First-principles data

Within r²SCAN, a (201)-oriented RhCrTi₂ surface in P4/mmm, #123 is found to have a work function φ of 3.71 eV. Within r²SCAN, K₃OsO₆H₂ in P2₁/m, #11 is found to have an absolute difference between majority- and minority-spin VBM energies of 1.38 eV and a spin splitting between the conduction band edges of 0.16 eV. Within r²SCAN, InAuPtBa in R3m, #160 is found to have a worst-axis resistivity scaling figure of merit ρ0 × λ of 39.9 ×10⁻¹⁶ Ω m². Within r²SCAN, a nickel dopant on a manganese site (NiMn) (site 1 of 2) in Mn₂Ti₃ in P4/mmm, #123 (1 in 16) (remark: doubtful) is found to have a maximum local spin moment of 2.128 μ_B. Y3TaO7 in Cmcm was studied in r²SCAN, where its yttrium 4d occupation number per atom equals 1.1, its mean energy of the filled yttrium 4d states measured from the valence band edge equals -2.56 eV, its tantalum 5d occupation number per atom equals 2.3, its mean energy of the filled tantalum 5d states measured from the valence band edge equals -4.06 eV, its oxygen 2p occupation number per atom equals 4.9 and its mean energy of the filled oxygen 2p states measured from the valence band edge equals -2.17 eV. Within PBEsol, ZnAgCd in P-6m2, #187 is found to have an elastic stiffness c13 of 49.68 GPa, an elastic stiffness c33 of 153.8 GPa, an elastic stiffness c44 of 16.83 GPa, a VRH Poisson's ratio of 0.358, a longitudinal wave speed cL in a polycrystal of 3.766 km s⁻¹ and a speed of sound (shear waves, polycrystal) of 1.773 km s⁻¹. A lanthanum interstitial (Laᵢ) in rock-salt lanthanum phosphide (in the growth that favours it most) was studied in r2SCAN+rVV10 with HSE06 band edges (remark: further charges may be stable), where its E_form at the VBM (q = +3) equals 1.14 eV, its E_form at the VBM (q = +2) equals 1.25 eV, its E_form at the VBM (q = +1) equals 1.38 eV and its E_form at the VBM (q = 0) equals 1.50 eV. SrYAgSe3 in Cmcm was studied in PBEsol, where its static dielectric constant κ equals 18.1. BaMg4Ge2Si in P4/mmm was studied in r²SCAN, where its minimum Ge–Ge interatomic distance equals 2.59 Å, its Mg–Ge nearest-neighbor distance equals 2.75 Å, its Mg–Si nearest-neighbor distance equals 2.79 Å and its Ba–Ge nearest-neighbor distance equals 3.51 Å. The Mössbauer signal from 121Sb nuclei in Cd₄KSb₃ in R-3m, #166 was studied in r2SCAN+rVV10, where its average Mössbauer isomer shift (IS) referenced to InSb equals 0.34 mm/s. Cu₃Ag₄Co in P3m1, #156 was studied in MACE-MPA-0 (machine-learned potential), where its G_VRH equals 35.20 GPa, its E_VRH equals 95.06 GPa, its elastic stiffness c11 equals 168.8 GPa, its elastic stiffness c12 equals 101.3 GPa, its elastic stiffness c13 equals 62.15 GPa and its elastic stiffness c33 equals 167.5 GPa. The 155Gd Mössbauer spectrum of GdRuGe in Pnma was studied in r²SCAN, where its Gd IS (vs. SmPd₃ source) equals 0.33 mm/s, its Gd quadrupole coupling constant equals 3.02 mm/s, its electric field gradient Vzz at Gd equals 6.85 ×10²¹ V/m² and its quadrupole asymmetry parameter for gadolinium equals 0.54.